Calculated properties

* cubic AuIn2 (Fm-3m, cubic): r2SCAN work of adhesion to Zn(0001) by r2SCAN 0.75 J/m², energy of the interface with Zn(0001) by r2SCAN 0.27 J/m², wetting ratio with Zn(0001) by r2SCAN 0.968